{"compound": "MgCd2O3", "space_group": "P-3m1", "method": "r2SCAN", "root-mean-square displacement of Mg along one axis at 298 K [angstrom]": 0.077, "root-mean-square displacement of Cd along one axis at 298 K [angstrom]": 0.072, "root-mean-square displacement of O along one axis at 298 K [angstrom]": 0.080}
{"compound": "ordered Mg0.5Zn0.5Se", "space_group": "R3m", "method": "r²SCAN+rVV10", "root-mean-square displacement of Mg along one axis at 298 K [angstrom]": 0.121, "root-mean-square displacement of Zn along one axis at 298 K [angstrom]": 0.120, "root-mean-square displacement of Se along one axis at 298 K [angstrom]": 0.108}
{"compound": "Mn4OF6", "space_group": "P42/nmc", "method": "r²SCAN+U", "root-mean-square displacement of Mn along one axis at 298 K [angstrom]": 0.088, "root-mean-square displacement of O along one axis at 298 K [angstrom]": 0.084, "root-mean-square displacement of F along one axis at 298 K [angstrom]": 0.109}
{"compound": "Zr5ZnSb3", "space_group": "P63/mcm", "method": "r2SCAN", "root-mean-square displacement of Zr along one axis at 298 K [angstrom]": 0.069, "root-mean-square displacement of Zn along one axis at 298 K [angstrom]": 0.078, "root-mean-square displacement of Sb along one axis at 298 K [angstrom]": 0.070}